DFT results

- monoclinic molybdenum dioxide: HSE06 hybrid DFT spin moment of Mo 0.52 μB